* CdP2 [I4_122]: r2SCAN shifted to the HSE06 gap calculated optical absorption onset relative to E_g 0.92 eV, lowest photon energy with direct absorption coefficient α_dir ≥ 10 μm⁻¹ 2.86 eV, α_dir(589 nm) 0.00 per μm, ideal solar cell efficiency for a 0.5 μm thick absorber with direct absorption only 9.1 %
* KSbPo2 [C2/c]: r2SCAN+rVV10 shifted to the HSE06 gap calculated optical absorption onset relative to E_g 0.10 eV, lowest photon energy with direct absorption coefficient α_dir ≥ 10 μm⁻¹ 1.84 eV, ideal solar cell efficiency for a 0.5 μm thick absorber with direct absorption only 26.9 %
* LiHgNpCl6 [P312]: r2SCAN+rVV10 shifted to the HSE06 gap calculated optical absorption onset relative to E_g 0.12 eV, lowest photon energy with direct absorption coefficient α_dir ≥ 10 μm⁻¹ 2.09 eV, α_dir(589 nm) 11 per μm, ideal solar cell efficiency for a 0.5 μm thick absorber with direct absorption only 20.9 %
* Ba2Zn2P3 [C2/m]: r2SCAN+rVV10 shifted to the HSE06 gap calculated optical absorption onset relative to E_g 0.38 eV, lowest photon energy with direct absorption coefficient α_dir ≥ 10 μm⁻¹ 2.06 eV, α_dir(589 nm) 11 per μm, ideal solar cell efficiency for a 0.5 μm thick absorber with direct absorption only 14.2 %
* Na2BiInTe4 [P2/m]: r2SCAN shifted to the HSE06 gap + SOC calculated optical absorption onset relative to E_g 0.74 eV, lowest photon energy with direct absorption coefficient α_dir ≥ 10 μm⁻¹ 1.56 eV, α_dir(589 nm) 26 per μm, ideal solar cell efficiency for a 0.5 μm thick absorber with direct absorption only 8.6 %
* Ba2PdCrO6 [P-3m1]: r2SCAN shifted to the HSE06 gap calculated optical absorption onset relative to E_g 0.43 eV, lowest photon energy with direct absorption coefficient α_dir ≥ 10 μm⁻¹ 3.49 eV, α_dir(589 nm) 0.00 per μm, ideal solar cell efficiency for a 0.5 μm thick absorber with direct absorption only 7.4 %
* BaPdCr2O8 [P-3]: r2SCAN shifted to the HSE06 gap calculated optical absorption onset relative to E_g 0.46 eV, lowest photon energy with direct absorption coefficient α_dir ≥ 10 μm⁻¹ 2.84 eV, α_dir(589 nm) 0.00 per μm, ideal solar cell efficiency for a 0.5 μm thick absorber with direct absorption only 6.0 %
* GdH2Br [R-3m]: r2SCAN+rVV10 shifted to the HSE06 gap calculated optical absorption onset relative to E_g 0.45 eV, lowest photon energy with direct absorption coefficient α_dir ≥ 10 μm⁻¹ 3.39 eV, α_dir(589 nm) 0.00 per μm, ideal solar cell efficiency for a 0.5 μm thick absorber with direct absorption only 4.4 %
* C13H12N4O2 [P21/m]: r2SCAN+rVV10 shifted to the HSE06 gap calculated optical absorption onset relative to E_g 0.00 eV, lowest photon energy with direct absorption coefficient α_dir ≥ 10 μm⁻¹ 3.06 eV, α_dir(589 nm) 0.00 per μm, ideal solar cell efficiency for a 0.5 μm thick absorber with direct absorption only 14.0 %
* FrCu3O2 [P-3m1]: r2SCAN shifted to the HSE06 gap calculated optical absorption onset relative to E_g 0.05 eV, lowest photon energy with direct absorption coefficient α_dir ≥ 10 μm⁻¹ 3.39 eV, α_dir(589 nm) 0.00 per μm, ideal solar cell efficiency for a 0.5 μm thick absorber with direct absorption only 7.5 %
* Zn2SnO4 [Cmmm]: r2SCAN shifted to the HSE06 gap calculated optical absorption onset relative to E_g 0.15 eV, lowest photon energy with direct absorption coefficient α_dir ≥ 10 μm⁻¹ 3.91 eV, α_dir(589 nm) 0.00 per μm, ideal solar cell efficiency for a 0.5 μm thick absorber with direct absorption only 8.8 %
* LiBi2RuO6 [P21/c]: r2SCAN shifted to the HSE06 gap calculated optical absorption onset relative to E_g 0.09 eV, lowest photon energy with direct absorption coefficient α_dir ≥ 10 μm⁻¹ 1.86 eV, α_dir(589 nm) 28 per μm, ideal solar cell efficiency for a 0.5 μm thick absorber with direct absorption only 28.1 %
* AlTe [R-3m]: r2SCAN+rVV10 shifted to the HSE06 gap calculated optical absorption onset relative to E_g 1.05 eV, lowest photon energy with direct absorption coefficient α_dir ≥ 10 μm⁻¹ 3.15 eV, α_dir(589 nm) 0.00 per μm, ideal solar cell efficiency for a 0.5 μm thick absorber with direct absorption only 7.2 %
* Al5Sb3Po3 [Pmm2]: r2SCAN+rVV10 shifted to the HSE06 gap calculated optical absorption onset relative to E_g 0.51 eV, lowest photon energy with direct absorption coefficient α_dir ≥ 10 μm⁻¹ 2.46 eV, α_dir(589 nm) 3.1 per μm, ideal solar cell efficiency for a 0.5 μm thick absorber with direct absorption only 17.1 %
* Mn3Cr3W2O16 [P1]: r2SCAN+U shifted to the HSE06 gap calculated optical absorption onset relative to E_g 0.08 eV, lowest photon energy with direct absorption coefficient α_dir ≥ 10 μm⁻¹ 2.84 eV, α_dir(589 nm) 2.1 per μm, ideal solar cell efficiency for a 0.5 μm thick absorber with direct absorption only 21.2 %
* Rb2KMoO4 [C2]: r2SCAN+U shifted to the HSE06 gap calculated optical absorption onset relative to E_g 0.61 eV, lowest photon energy with direct absorption coefficient α_dir ≥ 10 μm⁻¹ 5.18 eV, α_dir(589 nm) 0.091 per μm, ideal solar cell efficiency for a 0.5 μm thick absorber with direct absorption only 9.9 %
* Na3GdF7 [P1]: r2SCAN shifted to the HSE06 gap calculated optical absorption onset relative to E_g 0.00 eV, α_dir(589 nm) 0.00 per μm
* Sr2LaOsO6 [P2_1/c]: r2SCAN shifted to the HSE06 gap calculated optical absorption onset relative to E_g 0.50 eV, lowest photon energy with direct absorption coefficient α_dir ≥ 10 μm⁻¹ 2.99 eV, α_dir(589 nm) 0.00 per μm, ideal solar cell efficiency for a 0.5 μm thick absorber with direct absorption only 5.4 %
* MoSe2 [P-6m2]: r2SCAN+rVV10 shifted to the HSE06 gap calculated optical absorption onset relative to E_g 0.10 eV, lowest photon energy with direct absorption coefficient α_dir ≥ 10 μm⁻¹ 1.95 eV, α_dir(589 nm) 13 per μm, ideal solar cell efficiency for a 0.5 μm thick absorber with direct absorption only 23.5 %
* AgBiTeSe [P63mc]: r2SCAN shifted to the HSE06 gap + SOC calculated optical absorption onset relative to E_g 0.10 eV, lowest photon energy with direct absorption coefficient α_dir ≥ 10 μm⁻¹ 0.95 eV, α_dir(589 nm) 53 per μm, ideal solar cell efficiency for a 0.5 μm thick absorber with direct absorption only 16.5 %
* BeTe [R-3m]: r2SCAN shifted to the HSE06 gap + SOC calculated optical absorption onset relative to E_g 1.38 eV, lowest photon energy with direct absorption coefficient α_dir ≥ 10 μm⁻¹ 4.35 eV, α_dir(589 nm) 0.00 per μm, ideal solar cell efficiency for a 0.5 μm thick absorber with direct absorption only 0.6 %
* Ba2Ca2BiAsO [I4mm]: r2SCAN shifted to the HSE06 gap + SOC calculated optical absorption onset relative to E_g 0.03 eV, lowest photon energy with direct absorption coefficient α_dir ≥ 10 μm⁻¹ 2.21 eV, α_dir(589 nm) 7.1 per μm, ideal solar cell efficiency for a 0.5 μm thick absorber with direct absorption only 11.6 %
* BaBi2SnS6 [R3]: r2SCAN shifted to the HSE06 gap + SOC calculated optical absorption onset relative to E_g 0.23 eV, lowest photon energy with direct absorption coefficient α_dir ≥ 10 μm⁻¹ 1.78 eV, α_dir(589 nm) 22 per μm, ideal solar cell efficiency for a 0.5 μm thick absorber with direct absorption only 25.9 %
* CsMgInAs2 [C2/m]: r2SCAN+rVV10 shifted to the HSE06 gap calculated optical absorption onset relative to E_g 0.07 eV, lowest photon energy with direct absorption coefficient α_dir ≥ 10 μm⁻¹ 2.65 eV, α_dir(589 nm) 6.2 per μm, ideal solar cell efficiency for a 0.5 μm thick absorber with direct absorption only 30.4 %